Simulation summary

With GGA-PBEsol, we obtain for WSe₃ (Pm-3m) a volume of the conventional unit cell of 117.1 Å³ and a number of atoms in the cell of 4.
Calculations on rocksalt LaS (Fm-3m) with optB88-vdW yield a volume of the conventional unit cell of 205.1 Å³ and a number of atoms in the cell of 8.
Calculations on Pb2CdSnTe4 (Cmmm) with PET-OMat-S (machine-learned potential) yield a volume of the conventional unit cell (Z = 2) of 532.9 Å³.
With MACE-MPA-0 (machine-learned potential), we obtain for In₂Ga₂P₃As (Amm2) a volume of the conventional unit cell (16 atoms) of 390.8 Å³.
With r²SCAN+SOC, we obtain for SrPdGa (P-6m2) a volume of the conventional unit cell of 73.86 Å³ and a number of atoms in the cell of 3.
Calculations on Pd₂InPb₃ (Fmm2) with MACE-MPA-0 (machine-learned potential) yield a volume of the conventional unit cell of 563.8 Å³ and a number of atoms in the cell of 24.
With r²SCAN, we obtain for NaLiMgCoF₆ (R3) a volume of the conventional unit cell (hexagonal axes) of 329.4 Å³ and a number of atoms in the cell of 30.
With r²SCAN+rVV10, we obtain for Mn₃CoP₃ (Cmcm) a volume of the conventional unit cell (28 atoms) of 366.5 Å³.
With r²SCAN, we obtain for Ba₃ZrHf₂O₉ (P4/mmm) a volume of the conventional unit cell of 218.7 Å³ and a number of atoms in the cell of 15.
Calculations on PdCu₂ (Fd-3m) with optPBE-vdW yield a volume of the conventional unit cell of 319.8 Å³ and a number of atoms in the cell of 24.
Calculations on CuNi2O4 (Fd-3m) with CHGNet 0.3.0 (machine-learned potential) yield a volume of the conventional unit cell (56 atoms) of 557.8 Å³.
With LDA+SOC, we obtain for Fr₂NaGaF₆ (Fm-3m) a volume of the conventional unit cell (40 atoms) of 636.9 Å³ and a volume per atom of 15.92 Å³.
With r²SCAN, we obtain for Ti₄GaC₂Se (P-6m2) a volume of the conventional unit cell of 108.4 Å³ and a number of atoms in the cell of 8.
Calculations on Ba₂NiF₆ (P-3m1) with LDA+U yield a volume of the conventional unit cell (Z = 1) of 121.3 Å³ and a volume per atom of 13.48 Å³.
Calculations on Mg₃Zn₅O₈ (Pm) with GGA-PBEsol yield a volume of the conventional unit cell of 189.7 Å³ and a number of atoms in the cell of 16.
With GGA-PBEsol, we obtain for Zn7S2Se2Te3 (C2/m) a volume of the conventional unit cell of 550.8 Å³ and a number of formula units Z of 2.